Computed values

BaZn2Si (barium zinc silicide) (No. 194); HSEsol; conventional cell volume: 184.2 Å³; number of formula units Z: 2; volume per atom: 23.02 Å³
PbFe2V2O8F2 (No. 12); r²SCAN+U; cell volume V (Z = 2): 400.2 Å³; volume per atom: 13.34 Å³
Y6Sb2Te3Se (No. 12); r²SCAN+rVV10; unit cell volume: 679.7 Å³; number of atoms in the cell: 24; volume per atom: 28.32 Å³
Ge2As2S7 (No. 2); DFT-r2SCAN; unit cell volume (Z = 2): 623.9 Å³; volume per atom: 28.36 Å³
Cu4PtAg4 (I4/mmm); EAM (force field); unit cell volume: 263.9 Å³; number of formula units Z: 2; volume per atom: 14.66 Å³
PbZrO4 (lead zirconium oxide) (No. 65); DFT-r2SCAN; cell volume: 161.6 Å³; number of atoms in the cell: 12
CdHg3As8 (cadmium mercury arsenide) (No. 21); DFT-PBEsol; unit cell volume: 603.2 Å³; number of formula units Z: 2
LiInS2 (Pna21); RPBE; conventional cell volume (16 atoms): 391.7 Å³; volume per atom: 24.48 Å³
Li3O2 (lithium oxide) (No. 194); DFT-r2SCAN; volume of the unit cell: 83.60 Å³; number of formula units Z: 2; volume per atom: 8.360 Å³
ordered In0.5Ga0.5Se (No. 23); DFT (LDA); volume of the unit cell: 373.6 Å³; number of atoms in the cell: 16
Sc3SnSb2 (scandium tin antimonide) (No. 63); DFT-r2SCAN; volume of the conventional unit cell (24 atoms): 598.8 Å³; volume per atom: 24.95 Å³
Ta-Nb-Ni compound TaNbNi (No. 46); MACE-MPA-0 (machine-learned potential); unit-cell volume: 190.6 Å³; number of formula units Z: 4; volume per atom: 15.89 Å³
La-Ag-Au compound LaAg3Au (No. 44); DFT-HSE06; conventional cell volume: 221.7 Å³; number of atoms in the cell: 10
HfTiMoN3 (P3m1); DFT-PBEsol; unit cell volume: 61.10 Å³; number of formula units Z: 1
BaSrAgSb (barium strontium silver antimonide) (No. 216); DFT-HSE06; cell volume V (Z = 4): 544.9 Å³; volume per atom: 34.05 Å³
GaSc2In2N5 (gallium scandium indium nitride) (No. 12); DFT-PBEsol; unit cell volume: 228.8 Å³; number of formula units Z: 2; volume per atom: 11.44 Å³